{"compound": "monoclinic HfNbMo₂", "space_group": "P2/m", "method": "r2SCAN meta-GGA", "volume of the unit cell [Å³]": 69.67, "number of formula units Z": 1}
{"compound": "tetragonal YNi₂InO₇", "space_group": "P4₁22", "method": "r2SCAN+U", "volume of the unit cell (44 atoms) [Å³]": 457.6}
{"compound": "orthorhombic Nb₃Cu", "space_group": "Cmmm", "method": "PET-MAD-S 1.6 (machine-learned potential)", "volume of the unit cell [Å³]": 132.5, "number of formula units Z": 2, "volume per atom [Å³]": 16.57}
{"compound": "ScAlPAs", "space_group": "Cm", "method": "DFT-LDA", "volume of the unit cell (16 atoms) [Å³]": 374.4}
{"compound": "rutile-type ZrO₂", "method": "revTPSS", "volume of the unit cell [Å³]": 77.90, "number of formula units Z": 2}
{"compound": "InGaAlP3", "space_group": "P3m1", "method": "GFN1-xTB (tight binding)", "volume of the unit cell [Å³]": 139.3, "number of atoms in the cell": 6}
{"compound": "tetragonal MnPt₉Au₂", "space_group": "P4/mmm", "method": "DFT (PBEsol)", "volume of the unit cell [Å³]": 181.7, "number of atoms in the cell": 12}
{"compound": "cubic GaMo₄S₈", "method": "HSE06 hybrid DFT", "volume of the unit cell [Å³]": 923.5, "number of atoms in the cell": 52}
{"compound": "orthorhombic SO₄Br₂", "space_group": "Fdd2", "method": "r2SCAN+rVV10", "volume of the unit cell [Å³]": 1028, "number of formula units Z": 8}
{"compound": "hexagonal CrSi₂N₄", "space_group": "P6₃/mmc", "method": "r2SCAN+rVV10", "volume of the unit cell [Å³]": 135.4, "number of atoms in the cell": 14}
{"compound": "trigonal Hf₂N₂Se", "space_group": "P3̄m1", "method": "r2SCAN meta-GGA", "volume of the unit cell [Å³]": 74.87, "number of formula units Z": 1}
{"compound": "monoclinic TaW₂Nb", "space_group": "Pm", "method": "r2SCAN meta-GGA", "volume of the unit cell [Å³]": 67.12, "number of formula units Z": 1, "volume per atom [Å³]": 16.78}